DFT results

## NbRhGe in F-43m
HSEsol results
V/N: 16.9 Å^3/atom

## aluminium chloride in R-3c
r2SCAN meta-GGA results
E_f: -1.64 eV/atom
experimental value: AlCl3 (C2/m): formation enthalpy -704.6 kJ/mol (crystalline, anhydrous)

## TiPdAu4 in C2/m
r2SCAN meta-GGA results
density of states at the Fermi level with spin-orbit coupling: 0.45 per eV per atom

## La2GaAl2Ge in P-6m2
PET-OMat-S (machine-learned potential) results
V/N: 24.1 Å^3/atom

## Sr2CaPaO6 in P21/c
HSE06 hybrid DFT results
magnitude of the largest O magnetic moment within atomic spheres: 0.28 Bohr magnetons

## glassy germanium-sulfur (26 at.% Ge and 74 at.% S)
r²SCAN+rVV10 results
remark: a learned potential made the glass
harmonic specific heat at 500 K: 0.556 kJ/(kg K)
harmonic specific heat at 600 K: 0.565 kJ/(kg K)

## Mg3AgZn8 in P3m1
r2SCAN meta-GGA results
Ag 4d projected DOS at the Fermi level (states/eV per Ag atom): 0.035
Zn 3d projected DOS at the Fermi level (states/eV per Zn atom): 0.006

## Li8Sb2S in Immm
r2SCAN meta-GGA results
antimony 5s occupation number per atom: 1.6
band center ε_5s − E_VBM of occupied Sb states: -8.59 eV
antimony 5p occupation number per atom: 4.9
band center ε_5p − E_VBM of occupied Sb states: -1.64 eV
sulfur 3p occupation number per atom: 5.4
band center ε_3p − E_VBM of occupied S states: -3.47 eV

## ScInPbBr6 in P312
HSE06 hybrid DFT results
V/N: 37.7 Å^3/atom

## Ba5Ca2 in C2/c
r2SCAN meta-GGA results
energy of cohesion: 2.04 eV/atom
ρ: 3.07 g/cm3

## 2H-tantalum(IV) sulfide in P63/mmc
r²SCAN+rVV10 results
largest spin magnetic moment in an atom-centered sphere: 0.32 Bohr magnetons

## Sn3S4Se2 in C2/m
PET-MAD-S 1.6+D3(BJ) (machine-learned potential) results
G_VRH: 19.98 GPa
Hill-averaged Young's modulus: 50.83 GPa
Poisson's ratio (Voigt–Reuss–Hill average): 0.272